Compound; Space group; Functional; Mean distance from the Li site to its first shell of neighbours [Å]
lithium metagermanate (Li2GeO3); Cc; DFT-r2SCAN; 1.920